With r2SCAN meta-GGA, we obtain for RhRuTaMg (space group F-43m) a bare Drude plasma energy of 1.73 eV, a lowest plasmon frequency of 16.95 eV, a solar energy absorption of an opaque layer of 45 %, a VLT (10 nm film) of 24 % and a mean imaginary part of the interband dielectric function from 800 to 2500 nm of 40.
Calculations on ScCaB12 (space group P4/mmm) with r2SCAN meta-GGA yield a CIE L* of 63, a color coordinate a* of -1, a colour coordinate b* of 1 and a chroma in the CIE L*a*b* colour space of 1.
Calculations on electrons in the conduction band of kieserite-type MgSeO4·H2O (space group C2/c) with HSE06+SOC yield a 900 K Seebeck coefficient when doped to 1e+18 carriers per cubic centimeter of -554 μV/K, a 900 K Seebeck coefficient when doped to 1e+19 carriers per cubic centimeter of -357 μV/K and a 900 K Seebeck coefficient when doped to 1e+20 carriers per cubic centimeter of -172 μV/K.
Calculations on La3Pd7Ge2 (space group I4/mmm) with r2SCAN meta-GGA yield a bare Drude plasma energy of 3.25 eV, a minimum Drude plasma frequency over polarization directions of 2.73 eV, a lowest plasmon frequency of 10.98 eV, a solar energy absorption of an opaque layer of 48 %, a VLT (10 nm film) of 26 % and an energy width ΔE of the hyperbolic window of 0.00 eV.
Calculations on V3Ru3Si2 (space group R3m) with r2SCAN meta-GGA yield a spontaneous magnetization of 0.12 T and a P(EF) of -80 %.
Calculations on RuPd2O6 (space group P42/mnm) with r2SCAN meta-GGA yield an avg. Bader charge (Pd) of 1.55 e, an avg. Bader charge (Ru) of 2.01 e and an avg. Bader charge (O) of -0.85 e.
With B3LYP, we obtain for TlLaSeTe (space group P-6m2) a V/N of 37.5 A^3/atom.
With HSE06+SOC, we obtain for In0.9375Ga0.0625As/In0.3125Al0.1875Ga0.5Sb on In0.875Al0.125As(001) an Ec(In0.3125Al0.1875Ga0.5Sb) - Ec(In0.9375Ga0.0625As) of 1.06 eV, an Ev(In0.9375Ga0.0625As) - Ev(In0.3125Al0.1875Ga0.5Sb) of -0.671 eV, a calculated band gap of In0.9375Ga0.0625As of 0.322 eV and a calculated band gap of In0.3125Al0.1875Ga0.5Sb of 0.708 eV.
Calculations on InCuMg2 (space group P63/mmc) with r2SCAN meta-GGA yield an elastic constant C11 of 120 GPa, an elastic constant C12 of 68.1 GPa, an elastic constant C13 of 19.9 GPa, an elastic constant C33 of 111 GPa and an elastic constant C44 of 25.0 GPa.
Calculations on the (100) surface of Ni3Rh (space group I4/mmm) (d_slab = 7.1 Å) with optB86b-vdW yield a workfunction of 5.18 eV.
Calculations on Ga2Cu2PtPdTi2 (space group P-4m2) with r2SCAN meta-GGA yield a reflectivity for light of wavelength 450 nm of 43 %, a reflectivity for light of wavelength 550 nm of 44 %, a reflectivity for light of wavelength 633 nm of 47 % and a reflectivity for light of wavelength 650 nm of 48 %.
Calculations on the (011) surface of BeGeAsP (space group I212121) (top layer a half layer of As, then Ge, from the bulk band edges) with HSE06 hybrid DFT yield a surface ionization potential of 5.13 eV.
Calculations on PdLaSi2 (space group Cmcm) with r2SCAN meta-GGA yield a ρλ product along the least favorable axis of 26.1 ×10⁻¹⁶ Ω m².
With DFT (PBEsol), we obtain for the (10-1) surface of Nb2ZrC2 (space group C2/c) a workfunction of 3.99 eV.
With PET-OMat-S (machine-learned potential), we obtain for MgCd3Te4 (space group Pm-3m) a V/N of 28.4 A^3/atom.
Calculations on holes in TaNaN2 (space group R-3m) with r2SCAN+SOC yield a 300 K Seebeck coefficient when doped to 1e+18 carriers per cubic centimeter of 487 μV/K, a 300 K Seebeck coefficient when doped to 1e+19 carriers per cubic centimeter of 293 μV/K, a 300 K Seebeck coefficient when doped to 1e+20 carriers per cubic centimeter of 123 μV/K and a 300 K Seebeck coefficient when doped to 1e+21 carriers per cubic centimeter of 67 μV/K.